DFT results

Task: estimate the PBEsol+DMFT result for orthorhombic TiMnIr (Imma, No. 74).
Answer: electronic heat capacity coefficient 17.724 mJ/(mol K²)

Task: estimate the PBEsol+DMFT result for Hf3TiCN2 (I4mm).
Answer: electronic heat capacity coefficient 10.129 mJ/(mol K²)